DFT results

When tetragonal MoV2Ge2 (space group No. 127) is calculated with PET-OMAD-S (machine-learned potential), the elastic constant C44 is 103.6 GPa, the Voigt-Reuss-Hill Poisson ratio ν_VRH is 0.322, the longitudinal acoustic velocity (polycrystalline average) is 5.839 km s⁻¹, the S-wave velocity of the polycrystalline material is 2.994 km s⁻¹ and the Debye temperature from elastic constants is 413.3 K. We ran MACE-MPA-0+D3(BJ) (machine-learned potential) on trigonal Ga2Mg2S3Te2 (space group No. 164) and found that its elastic constant C44 is 9.02 GPa and its Voigt-Reuss-Hill Poisson ratio ν_VRH is 0.305. When trigonal Ga2LaSi2 (space group No. 164) is calculated with PET-OMat-S (machine-learned potential), the elastic constant C44 is 43.55 GPa, the Voigt-Reuss-Hill Poisson ratio ν_VRH is 0.254, the longitudinal acoustic velocity (polycrystalline average) is 4.705 km s⁻¹, the S-wave velocity of the polycrystalline material is 2.700 km s⁻¹ and the Debye temperature from elastic constants is 318.1 K. When Ti2PbN (space group R-3m) is calculated with PET-MAD-S 1.6 (machine-learned potential), the elastic constant C44 is 42.12 GPa, the Voigt-Reuss-Hill Poisson ratio ν_VRH is 0.320, the longitudinal acoustic velocity (polycrystalline average) is 4.479 km s⁻¹, the S-wave velocity of the polycrystalline material is 2.306 km s⁻¹ and the Debye temperature from elastic constants is 309.3 K. When rhombohedral Ge4TeSe3 (space group No. 160) is calculated with PBEsol, the elastic constant C44 is 36.91 GPa, the max. Γ phonon freq. (computed cell) is 144.0 1/cm, the mixing enthalpy with respect to R3m GeTe and R3m GeSe is 23.25 meV/atom, the Voigt-Reuss-Hill Poisson ratio ν_VRH is 0.228, the longitudinal acoustic velocity (polycrystalline average) is 3.766 km s⁻¹ and the S-wave velocity of the polycrystalline material is 2.235 km s⁻¹. We ran MACE-MPA-0 (machine-learned potential) on rhombohedral In2CO (space group No. 166) and found that its elastic constant C44 is 17.79 GPa, its Voigt-Reuss-Hill Poisson ratio ν_VRH is 0.394, its longitudinal acoustic velocity (polycrystalline average) is 4.652 km s⁻¹, its S-wave velocity of the polycrystalline material is 1.948 km s⁻¹ and its Debye temperature from elastic constants is 263.4 K. When tetragonal MoTa2 (space group No. 129) is calculated with PET-OMat-S (machine-learned potential), the elastic constant C44 is 54.37 GPa, the Voigt-Reuss-Hill Poisson ratio ν_VRH is 0.374, the longitudinal acoustic velocity (polycrystalline average) is 4.402 km s⁻¹, the S-wave velocity of the polycrystalline material is 1.974 km s⁻¹ and the Debye temperature from elastic constants is 256.1 K. We ran PBEsol on hexagonal Ba3As2Bi (space group No. 189) and found that its elastic constant C44 is 17.08 GPa, its Voigt-Reuss-Hill Poisson ratio ν_VRH is 0.312, its longitudinal acoustic velocity (polycrystalline average) is 3.065 km s⁻¹, its S-wave velocity of the polycrystalline material is 1.603 km s⁻¹ and its Debye temperature from elastic constants is 158.9 K.